r2SCAN with HSE06 band edges run on Ga3Al2P3S3 [Pmm2], Cr-on-Ga substitution, 2h site at (0.5, 0.17, 0.49) finished: zero-phonon line (ZPL) for hole capture at q = -1 = 1.48 eV, relaxation energy for hole capture in charge state -1 = 0.27 eV, average phonon energy for hole capture in charge state -1 = 36 meV, lower limit of the Huang-Rhys parameter for hole capture at q = -1 = 7.4, crossing-point barrier for nonradiative multiphonon hole capture by the center in charge state -1 = 1.36 eV, emission peak energy for radiative hole capture in charge state -1 = 1.21 eV
r2SCAN with HSE06 band edges run on Sr2GaTaO6 [I4/m], Si on Ga's site (remark: further charges may be stable) finished: zero-phonon line (ZPL) for hole capture at q = 0 = 4.85 eV, relaxation energy for hole capture in charge state 0 = 0.95 eV, average phonon energy for hole capture in charge state 0 = 83 meV, lower limit of the Huang-Rhys parameter for hole capture at q = 0 = 11.4, crossing-point barrier for nonradiative multiphonon hole capture by the center in charge state 0 = 4.03 eV, emission peak energy for radiative hole capture in charge state 0 = 3.90 eV